Calculated properties

compound & space group & theory & remark & result \\
\hline
monoclinic MnSb2S4 & C2/m & LDA+U & other calculations of this phase find no net moment & net moment m per formula unit 5.00 μB \\
tetragonal CaLi$_{2}$SiO$_{4}$ & I-42m & DFT-PBEsol & - & total magnetic moment 0.00 μB per formula unit \\
rhombohedral Sc$_{6}$S$_{5}$ & R-3m & DFT (r2SCAN) & the magnetic order is undecided & net magnetic moment 0.00 μB per formula unit \\
tetragonal RhCo$_{2}$Fe$_{5}$ & I4/mmm & hybrid DFT (HSE06) & another spin order may be lower & magnetic moment 19.31 μB per formula unit \\
orthorhombic SrCs$_{2}$Cl$_{4}$ & Pbam & r2SCAN+rVV10 & - & net moment per formula unit 0.00 μB \\
monoclinic PtCoGe$_{2}$ & P2$_{1}$/m & DFT (r2SCAN) & - & total spin moment 0.00 μB/formula unit \\
CaTm2Te4 & P2/m & DFT (r2SCAN) & 4f moments left out & total magnetic moment 0.00 μB per formula unit \\
tetragonal Ir$_{2}$Nb$_{2}$Ca & I4/mmm & r2SCAN+rVV10 & - & total magnetic moment 0.00 μB/formula unit \\
monoclinic MnNi$_{5}$O$_{8}$ & C2/m & r2SCAN+U & - & magnetic moment per formula unit 3.00 μB \\
orthorhombic Ag$_{2}$BaSiO$_{4}$ & I222 & r2SCANh & - & magnetic moment 0.00 μB per formula unit \\
CuGaP2S6 & P-31c & r2SCAN+rVV10 & - & total spin moment per formula unit 0.00 μB \\
Ac2FeAlO6 & Fm-3m & r2SCAN+U & - & net moment per formula unit 0.00 μB \\
tetragonal ZnPt$_{5}$Fe$_{2}$ & I4/mmm & hybrid DFT (HSE06) & another spin order may be lower & magnetic moment per formula unit 8.07 μB \\
cubic PtTbAs & F-43m & optPBE-vdW & another spin order may be lower & net moment per formula unit 5.96 μB \\
monoclinic OsLa$_{3}$I$_{3}$ & P2$_{1}$/m & DFT-PBE & - & net moment per formula unit 0.00 μB \\
orthorhombic NTe$_{2}$O$_{7}$ & Pnma & r2SCAN+rVV10 & - & net moment per formula unit 1.0 μB \\
tetragonal BiCaO$_{2}$I & I4mm & DFT (r2SCAN) & - & net moment m per formula unit 0.00 μB \\
alpha-WB & - & DFT (r2SCAN) & - & total magnetic moment 0.00 μB per formula unit \\
tetragonal Mn$_{3}$Th$_{2}$C$_{2}$As$_{2}$ & I4/mmm & DFT (r2SCAN) & - & total spin moment 0.00 μB per formula unit \\
monoclinic FeCs$_{2}$I$_{4}$ & P2$_{1}$/m & r2SCAN+U+rVV10 & - & total magnetic moment 0.00 μB per formula unit \\
monoclinic SnPd$_{2}$Ca$_{2}$ & C2/c & DFT (r2SCAN) & - & total magnetic moment per formula unit 0.00 μB \\
MoPt2-type VPt2 & Immm & DFT (r2SCAN) & - & net moment m per formula unit 0.00 μB \\
hexagonal SnPtLa & P-62m & DFT (r2SCAN) & - & net moment 0.00 μB/formula unit \\
tetragonal Mn$_{2}$YGeSi & I4mm & DFT (LDA) & other calculations of this phase find no net moment & total magnetic moment 3.31 μB per formula unit \\